When InGaTe2 (P4/mmm) is calculated with DFT-r2SCAN, the unit-cell volume (4 atoms) is 111.8 Å³. We ran DFT-r2SCAN on Bi2SbTe (R-3m) and found that its cell volume (hexagonal axes) is 394.6 Å³ and its number of formula units Z is 3. When HgZnSSe (P3m1) is calculated with DFT-PBEsol, the cell volume V (4 atoms) is 95.14 Å³ and the volume per atom is 23.78 Å³. When Nb3Hf3GeSi2 (P-62m) is calculated with DFT-PBEsol, the cell volume V (Z = 1) is 158.0 Å³. We ran DFT-PBEsol on NbGaF6 (R-3) and found that its cell volume (hexagonal axes) is 535.5 Å³ and its number of atoms in the cell is 24. When BaSr3Zn8Al2Sn6 (Fmm2) is calculated with DFT-PBEsol, the cell volume (80 atoms) is 1829 Å³. We ran DFT-r2SCAN on MgRhO3 (R-3) and found that its unit cell volume (hexagonal axes, Z = 6) is 313.5 Å³ and its volume per atom is 10.45 Å³. We ran r2SCANh on BaMg28CdZn2O32 (I4/mmm) and found that its cell volume V is 1262 Å³ and its number of atoms in the cell is 128. When Sr2InSbN4 (C2/m) is calculated with MACE-MPA-0 (machine-learned potential), the unit cell volume is 238.8 Å³ and the number of formula units Z is 2. We ran MS-PBEl on L12 ZrPt3 (Pm-3m) and found that its unit cell volume (Z = 1) is 64.02 Å³. When NaAlSe2 (R3m) is calculated with DFT-PBEsol, the unit cell volume (hexagonal axes) is 252.2 Å³ and the number of atoms in the cell is 12. When RbLiS (P63/mmc) is calculated with DFT-PBE, the unit cell volume (6 atoms) is 153.4 Å³. When rock-salt NbC is calculated with HISS, the unit cell volume (8 atoms) is 87.52 Å³. We ran DFT-r2SCAN on CaAuGaO4 (C2/c) and found that its conventional cell volume (28 atoms) is 369.3 Å³. We ran DFT-r2SCAN on Mn3Pt (P-4m2) and found that its unit cell volume (4 atoms) is 58.28 Å³. When MgZnSSe (Pmm2) is calculated with LAK, the volume of the conventional unit cell (4 atoms) is 93.05 Å³.